SrMn2SiGe in Cmcm, #63 / SevenNet-l3i5 (machine-learned potential) (remark: doubtful: it relaxed to a cell whose proportions differ from the given one's by over 8%) / conventional cell volume (20 atoms) 371.5 Å³
Co14AgRh in Cm, #8 / r2SCAN meta-GGA / conventional cell volume 363.5 Å³ / number of formula units Z 2
CuIn3Sb2Te2 in P-4m2, #115 / PET-OMAD-S (machine-learned potential) / unit cell volume (Z = 1) 257.0 Å³
Sn2S3 in C2/m, #12 / r2SCAN+rVV10 / cell volume (Z = 2) 230.9 Å³ / volume per atom 23.09 Å³
ZrIn3 in Fmmm, #69 / SG4 / unit-cell volume (Z = 4) 348.9 Å³
Ni2O3 in Cc, #9 / r2SCAN+U / unit cell volume 376.8 Å³ / number of formula units Z 8
Sn4Ge2STe5 in P3m1 / DFT (PBEsol) / conventional cell volume 337.0 Å³ / number of formula units Z 1
ScAlN2 in C2/m / DFT (PBEsol) / volume of the unit cell (16 atoms) 157.6 Å³